First-principles data

[r2SCAN] TiAu [P4/mmm, no. 123]: reflectivity (450 nm) = 47 %, reflectivity (550 nm) = 52 %, reflectivity (633 nm) = 49 %, reflectivity (650 nm) = 50 %
[r2SCAN] Ca5RhAu4 [P4/mmm]: reflectivity (450 nm) = 47 %, reflectivity (550 nm) = 54 %, reflectivity (633 nm) = 64 %, reflectivity (650 nm) = 66 %
[r2SCAN] BaAu4Ga2Al [R-3m, no. 166]: reflectivity (450 nm) = 66 %, reflectivity (550 nm) = 65 %, reflectivity (633 nm) = 64 %, reflectivity (650 nm) = 64 %
[r2SCAN] MgZrTi [P4/nmm, no. 129]: reflectivity (450 nm) = 62 %, reflectivity (550 nm) = 64 %, reflectivity (633 nm) = 63 %, reflectivity (650 nm) = 64 %
[r2SCAN] Hf2TiRu3 [P4/mmm, no. 123]: reflectivity (450 nm) = 52 %, reflectivity (550 nm) = 55 %, reflectivity (633 nm) = 55 %, reflectivity (650 nm) = 54 %
[r2SCAN] YAu2Bi [Fm-3m]: reflectivity (450 nm) = 71 %, reflectivity (550 nm) = 65 %, reflectivity (633 nm) = 64 %, reflectivity (650 nm) = 64 %
[r²SCAN+rVV10] YAuBi2 [P4/nmm, no. 129]: reflectivity (450 nm) = 64 %, reflectivity (550 nm) = 68 %, reflectivity (633 nm) = 66 %, reflectivity (650 nm) = 65 %
[r2SCAN] Y4SeS3 [Pm-3m]: reflectivity (450 nm) = 35 %, reflectivity (550 nm) = 76 %, reflectivity (633 nm) = 86 %, reflectivity (650 nm) = 87 %